{"compound": "BaAg₄Ge", "space_group": "No. 63", "method": "DFT-r2SCAN", "states at the Fermi level per eV per atom of its element (Ba 5d)": 0.36, "states at the Fermi level per eV per atom of its element (Ag 4d)": 0.040, "states at the Fermi level per eV per atom of its element (Ge 4s)": 0.030, "states at the Fermi level per eV per atom of its element (Ge 4p)": 0.56}
{"compound": "Y2BiAs", "space_group": "R-3m", "method": "r2SCAN+rVV10", "states at the Fermi level per eV per atom of its element (Y 4d)": 0.15, "states at the Fermi level per eV per atom of its element (Bi 6s)": 0.001, "states at the Fermi level per eV per atom of its element (Bi 6p)": 0.14, "states at the Fermi level per eV per atom of its element (As 4s)": 0.00, "states at the Fermi level per eV per atom of its element (As 4p)": 0.060}
{"compound": "Hf2MoZn", "space_group": "P4/mmm", "method": "DFT-r2SCAN", "states at the Fermi level per eV per atom of its element (Hf 5d)": 0.86, "states at the Fermi level per eV per atom of its element (Mo 4d)": 0.94, "states at the Fermi level per eV per atom of its element (Zn 3d)": 0.028}
{"compound": "Ir₂ZnIn", "space_group": "No. 123", "method": "DFT-r2SCAN", "states at the Fermi level per eV per atom of its element (Ir 5d)": 0.35, "states at the Fermi level per eV per atom of its element (Zn 3d)": 0.016, "states at the Fermi level per eV per atom of its element (In 5s)": 0.011, "states at the Fermi level per eV per atom of its element (In 5p)": 0.10}
{"compound": "Au₂ZrSn", "space_group": "No. 123", "method": "DFT-r2SCAN", "states at the Fermi level per eV per atom of its element (Au 5d)": 0.17, "states at the Fermi level per eV per atom of its element (Zr 4d)": 1.33, "states at the Fermi level per eV per atom of its element (Sn 5s)": 0.037, "states at the Fermi level per eV per atom of its element (Sn 5p)": 0.19}
{"compound": "RhPdAuBi", "space_group": "No. 216", "method": "DFT-r2SCAN", "states at the Fermi level per eV per atom of its element (Rh 4d)": 1.48, "states at the Fermi level per eV per atom of its element (Pd 4d)": 0.41, "states at the Fermi level per eV per atom of its element (Au 5d)": 0.15, "states at the Fermi level per eV per atom of its element (Bi 6s)": 0.15, "states at the Fermi level per eV per atom of its element (Bi 6p)": 0.44}
{"compound": "BiCu₂O₄", "space_group": "No. 70", "method": "r2SCAN+U", "states at the Fermi level per eV per atom of its element (Bi 6s)": 0.28, "states at the Fermi level per eV per atom of its element (Bi 6p)": 0.015, "states at the Fermi level per eV per atom of its element (Cu 3d)": 0.12, "states at the Fermi level per eV per atom of its element (O 2p)": 0.33}
{"compound": "SrPtCuSb₂", "space_group": "No. 129", "method": "DFT-r2SCAN", "states at the Fermi level per eV per atom of its element (Sr 4d)": 0.17, "states at the Fermi level per eV per atom of its element (Pt 5d)": 0.25, "states at the Fermi level per eV per atom of its element (Cu 3d)": 0.10, "states at the Fermi level per eV per atom of its element (Sb 5s)": 0.030, "states at the Fermi level per eV per atom of its element (Sb 5p)": 0.34}
{"compound": "MgZrRh2", "space_group": "P4/mmm", "method": "DFT-r2SCAN", "states at the Fermi level per eV per atom of its element (Zr 4d)": 0.20, "states at the Fermi level per eV per atom of its element (Rh 4d)": 0.10}
{"compound": "Sc₂Cd₂C", "space_group": "No. 166", "method": "DFT-r2SCAN", "states at the Fermi level per eV per atom of its element (Sc 3d)": 0.82, "states at the Fermi level per eV per atom of its element (Cd 4d)": 0.006, "states at the Fermi level per eV per atom of its element (C 2p)": 0.061}
{"compound": "Rb₃InNp₃S₈", "space_group": "No. 166", "method": "r2SCAN+rVV10", "states at the Fermi level per eV per atom of its element (In 5s)": 0.034, "states at the Fermi level per eV per atom of its element (In 5p)": 0.002, "states at the Fermi level per eV per atom of its element (Np 6d)": 0.091, "states at the Fermi level per eV per atom of its element (Np 5f)": 0.76, "states at the Fermi level per eV per atom of its element (S 3p)": 0.057}
{"compound": "PuBr₂", "space_group": "No. 164", "method": "r2SCAN+rVV10", "states at the Fermi level per eV per atom of its element (Pu 6d)": 0.022, "states at the Fermi level per eV per atom of its element (Pu 5f)": 1.15, "states at the Fermi level per eV per atom of its element (Br 4p)": 0.020}
{"compound": "Pt₂Cu₃Au₃", "space_group": "No. 71", "method": "DFT-r2SCAN", "states at the Fermi level per eV per atom of its element (Pt 5d)": 0.51, "states at the Fermi level per eV per atom of its element (Cu 3d)": 0.15, "states at the Fermi level per eV per atom of its element (Au 5d)": 0.14}
{"compound": "Y₆As₂TeSe₃", "space_group": "No. 12", "method": "r2SCAN+rVV10", "states at the Fermi level per eV per atom of its element (Y 4d)": 0.55, "states at the Fermi level per eV per atom of its element (As 4s)": 0.003, "states at the Fermi level per eV per atom of its element (As 4p)": 0.057, "states at the Fermi level per eV per atom of its element (Te 5s)": 0.005, "states at the Fermi level per eV per atom of its element (Te 5p)": 0.063, "states at the Fermi level per eV per atom of its element (Se 4p)": 0.057}
{"compound": "Mg₂Pd₄Pt₂P", "space_group": "No. 139", "method": "DFT-r2SCAN", "states at the Fermi level per eV per atom of its element (Pd 4d)": 0.30, "states at the Fermi level per eV per atom of its element (Pt 5d)": 0.34, "states at the Fermi level per eV per atom of its element (P 3p)": 0.48}
{"compound": "PdPtCu₆", "space_group": "No. 123", "method": "DFT-r2SCAN", "states at the Fermi level per eV per atom of its element (Pd 4d)": 0.17, "states at the Fermi level per eV per atom of its element (Pt 5d)": 0.24, "states at the Fermi level per eV per atom of its element (Cu 3d)": 0.18}
{"compound": "Y₈Ge₃Se₃S", "space_group": "No. 166", "method": "r2SCAN+rVV10", "states at the Fermi level per eV per atom of its element (Y 4d)": 0.53, "states at the Fermi level per eV per atom of its element (Ge 4s)": 0.001, "states at the Fermi level per eV per atom of its element (Ge 4p)": 0.11, "states at the Fermi level per eV per atom of its element (Se 4p)": 0.046, "states at the Fermi level per eV per atom of its element (S 3p)": 0.017}
{"compound": "CaAgIn5", "space_group": "P4/mmm", "method": "DFT-r2SCAN", "states at the Fermi level per eV per atom of its element (Ca 3d)": 0.36, "states at the Fermi level per eV per atom of its element (Ag 4d)": 0.095, "states at the Fermi level per eV per atom of its element (In 5s)": 0.12, "states at the Fermi level per eV per atom of its element (In 5p)": 0.39}
{"compound": "La₃Pd₂Ge₃", "space_group": "No. 63", "method": "DFT-r2SCAN", "states at the Fermi level per eV per atom of its element (La 5d)": 0.37, "states at the Fermi level per eV per atom of its element (La 4f)": 0.069, "states at the Fermi level per eV per atom of its element (Pd 4d)": 0.21, "states at the Fermi level per eV per atom of its element (Ge 4s)": 0.009, "states at the Fermi level per eV per atom of its element (Ge 4p)": 0.48}
{"compound": "V₂CrPd₈", "space_group": "No. 12", "method": "DFT-r2SCAN", "states at the Fermi level per eV per atom of its element (V 3d)": 1.28, "states at the Fermi level per eV per atom of its element (Cr 3d)": 0.86, "states at the Fermi level per eV per atom of its element (Pd 4d)": 0.36}
{"compound": "FePd₆Al", "space_group": "No. 65", "method": "DFT-r2SCAN", "states at the Fermi level per eV per atom of its element (Fe 3d)": 0.59, "states at the Fermi level per eV per atom of its element (Pd 4d)": 0.36, "states at the Fermi level per eV per atom of its element (Al 3p)": 0.13}
{"compound": "Zr₆AuIn", "space_group": "No. 200", "method": "DFT-r2SCAN", "states at the Fermi level per eV per atom of its element (Zr 4d)": 1.02, "states at the Fermi level per eV per atom of its element (Au 5d)": 0.088, "states at the Fermi level per eV per atom of its element (In 5s)": 0.039, "states at the Fermi level per eV per atom of its element (In 5p)": 0.16}
{"compound": "Nb₆Rh₅Ir", "space_group": "No. 71", "method": "DFT-r2SCAN", "states at the Fermi level per eV per atom of its element (Nb 4d)": 0.96, "states at the Fermi level per eV per atom of its element (Rh 4d)": 0.42, "states at the Fermi level per eV per atom of its element (Ir 5d)": 0.38}
{"compound": "LaPt₂Al₄Si", "space_group": "No. 129", "method": "DFT-r2SCAN", "states at the Fermi level per eV per atom of its element (La 5d)": 0.58, "states at the Fermi level per eV per atom of its element (La 4f)": 0.097, "states at the Fermi level per eV per atom of its element (Pt 5d)": 0.16, "states at the Fermi level per eV per atom of its element (Al 3p)": 0.32, "states at the Fermi level per eV per atom of its element (Si 3p)": 0.30}